Simulation summary

r2SCAN+rVV10 gives HgSnS (space group P3m1, no. 156) a VB1–VB2 splitting of 1.76 eV. r2SCAN+rVV10 gives Ca15Bi32MgO64 (space group C2/m) a magnetic moment per atom of 0.00 μ_B/atom. DFT-HSE06 gives SnZn3Se3Te (space group R3m) a calculated bandgap of 0.00 eV. r2SCAN with HSE06 band edges gives Ru on Ge's site in diamond-cubic Ge (space group Fd-3m) (remark: further charges may be stable) a (0/−) thermodynamic transition level above the valence band edge of 0.54 eV and a (0/−) thermodynamic transition level below the conduction band edge of 0.23 eV. DFT-r2SCAN gives Rb$_{2}$Ge$_{2}$O$_{3}$ (space group I2$_{1}$3, no. 199) an atomic volume of 20.3 Å^3/atom. DFT-r2SCAN predicts that MgSnSiO$_{5}$ (space group C2/c, no. 15) has a mean Bader charge on magnesium atoms of 1.79 e, a mean Bader charge on tin atoms of 2.65 e, a mean Bader charge on silicon atoms of 3.31 e and a mean Bader charge on oxygen atoms of -1.55 e. DFT-HSE06 gives C$_{5}$H$_{11}$NO (space group Fdd2, no. 43) a calculated lowest direct bandgap of 6.17 eV and a calculated band gap in the presence of spin-orbit coupling of 6.17 eV. r2SCAN+U gives Li$_{2}$NiO$_{2}$F (space group C2/m, no. 12) a B$_{0}$ of 115 GPa. DFT-r2SCAN predicts that a chemically disordered alloy of (Mg$_{x}$Pd$_{1-x}$)$_{2}$Si (x = 0.738) (space group Fm$\bar{3}$m, no. 225) (remark: The cell didn't keep the structure that is given, since its atoms moved up to 1.1 Å from their sites, so its values are those of a distorted form) has a formation energy from the elements of -0.22 eV per atom. PBEsol+SOC predicts that Hf$_{6}$GaBi$_{2}$ (space group P$\bar{6}$2m, no. 189) has a ħω_max of 35 meV. DFT-PBEsol gives NiAgCu$_{3}$ (space group R3m, no. 160) a magnetic moment per atom of 0.04 μ_B/atom. DFT-r2SCAN gives K2NaGeOF5 (space group I4mm) a calculated bandgap of 4.18 eV. DFT-r2SCAN predicts that LaCu8Al4 (space group I4/mmm) has an optical absorption per unit volume of a small spherical particle in water between 400 and 700 nm of 18 μm²/μm³ and an optical absorption per unit volume of a small spherical particle in water between 700 and 1350 nm of 3.9 μm²/μm³. DFT-r2SCAN predicts that CaAgAl4 (space group Cmcm) has a L* value of 86, a CIELAB red-green coordinate a* of 0.00, a b* (CIELAB color) of -1 and a colour coordinate C* (CIELAB) of 1. DFT-HSE06 predicts that Li$_{3}$Cr$_{2}$TiO$_{6}$ (space group P$\bar{1}$, no. 2) has a calculated bandgap of 2.13 eV. DFT-r2SCAN gives NbMnRu$_{2}$ (space group Fm$\bar{3}$m, no. 225) a G-modulus of 97.5 GPa, a Young modulus of 255 GPa, a negative ratio of transverse to axial strain of 0.31, a ρ$_{calc}$ of 9.82 g/cc, a bulk modulus B of 225 GPa and a universal anisotropy of 0.16. HSE03 predicts that gamma-MoC has a lowest zone-center optical phonon frequency (negative if imaginary) of 536.5 cm⁻¹. r2SCAN shifted to the HSE06 gap gives K$_{2}$SrNp$_{2}$O$_{7}$ (space group I4/mmm, no. 139) a static index of refraction (electronic only) of 1.93, an ε$_{∞}$ of 3.73, an index of refraction at 589 nm of 1.99, an optical birefringence (λ → ∞) of 0.013, a birefringence (λ = 589 nm) of 0.021 and a lowest photon energy with direct absorption coefficient α$_{dir}$ ≥ 1 μm⁻¹ of 3.09 eV. r2SCAN+U+rVV10 predicts that 6H-RbMnCl$_{3}$ has a ΔE to next VB (same spin) of 0.00 eV. DFT-r2SCAN predicts that Li6Tl3In (space group P21/m) has a reflectance (λ = 450 nm) of 84 %, a reflectance (λ = 550 nm) of 83 %, a reflectance (λ = 633 nm) of 81 % and a reflectance (λ = 650 nm) of 81 %. DFT-r2SCAN gives Ca6Ir5Al7 (space group P63/mcm) a spectral position of the reflectivity minimum of 550 nm and a reflectivity at the dip of 45 %. DFT-r2SCAN gives Ca$_{3}$(BO$_{3}$)P (space group P6$_{3}$/mmc, no. 194) (at 300 K) a third- to second-order force ratio F$_{3}$/F$_{2}$ in percent at classical thermal displacements of 14, a percent 4-phonon contribution to τ⁻¹ of heat-carrying phonons of 11 and a tunnelling contribution as a percentage of thermal conductivity of 10. r2SCAN with HSE06 band edges predicts that the V$_{\mathrm{Ge}}$ defect in clinoenstatite-type MgGeO$_{3}$ (in the growth that favours it most) (remark: further charges may be stable) has an E$_{form}$ at the VBM (q = +2) of 3.83 eV, an E$_{form}$ at the VBM (q = +1) of 4.42 eV, an E$_{form}$ at the VBM (q = 0) of 5.54 eV, an E$_{form}$ at the VBM (q = -1) of 8.17 eV, an E$_{form}$ at the VBM (q = -2) of 11.64 eV and an E$_{form}$ at the VBM (q = -3) of 14.48 eV. DFT-r2SCAN gives TbIrSi$_{3}$ (space group I4mm, no. 107) a formation energy from the elements of -0.84 eV per atom.